Computed values

Within r²SCAN+D4, TiHfTe in P4/nmm, #129 is found to have a unit-cell volume of 139.9 Å³ and a number of formula units Z of 2.

SiTe2 in I-42d was studied in PBEsol, where its unit cell volume (12 atoms) equals 388.8 Å³.

thallium(I) hexafluorophosphate (TlPF6) in R-3, #148 was studied in HSE06, where its volume of the conventional unit cell (hexagonal axes, 24 atoms) equals 384.3 Å³.

Within PBE, AsVO4 in Cmcm, #63 is found to have a unit cell volume of 290.9 Å³ and a number of atoms in the cell of 24.